DFT results

- La8As3Se4S (R-3m): r2SCAN+rVV10 energy above hull 3 meV/atom, cohesive energy 5.73 eV/atom, states at Fermi level 0.36 per eV per atom, unenhanced Sommerfeld coefficient 13.6 mJ/(mol K²), density 6.18 g/cm³
- InAu2Hf2 (P42/mnm): r²SCAN energy above hull 23 meV/atom, cohesive energy 4.91 eV/atom, states at Fermi level 0.37 per eV per atom, unenhanced Sommerfeld coefficient 4.40 mJ/(mol K²), density 14.46 g/cm³, formation energy with spin-orbit coupling -0.563 eV/atom
- Ag2Ba2Na (P4/mbm): r²SCAN energy above hull 1 meV/atom, cohesive energy 2.39 eV/atom, states at Fermi level 0.62 per eV per atom, unenhanced Sommerfeld coefficient 7.35 mJ/(mol K²), density 4.69 g/cm³
- ScMg5In2 (Amm2): r²SCAN energy above hull 38 meV/atom, cohesive energy 2.35 eV/atom, states at Fermi level 0.42 per eV per atom, unenhanced Sommerfeld coefficient 7.92 mJ/(mol K²), density 3.72 g/cm³
- Nb4RhS8 (P63/mmc): r²SCAN energy above hull 0.0 meV/atom, cohesive energy 5.43 eV/atom, states at Fermi level 0.33 per eV per atom, unenhanced Sommerfeld coefficient 10.1 mJ/(mol K²), density 5.23 g/cm³
- La2SnSe (Cmcm): r2SCAN+rVV10 energy above hull 35 meV/atom, cohesive energy 5.24 eV/atom, states at Fermi level 0.59 per eV per atom, unenhanced Sommerfeld coefficient 5.52 mJ/(mol K²), density 6.54 g/cm³, formation energy with spin-orbit coupling -1.587 eV/atom
- In3ZnCa2 (Pmm2): r²SCAN energy above hull 45 meV/atom, cohesive energy 2.63 eV/atom, states at Fermi level 0.38 per eV per atom, unenhanced Sommerfeld coefficient 5.40 mJ/(mol K²), density 5.33 g/cm³
- Ir2CaO6 (Pnma): r²SCAN energy above hull 4 meV/atom, cohesive energy 5.12 eV/atom, states at Fermi level 0.28 per eV per atom, unenhanced Sommerfeld coefficient 5.85 mJ/(mol K²), density 8.23 g/cm³, formation energy with spin-orbit coupling -1.442 eV/atom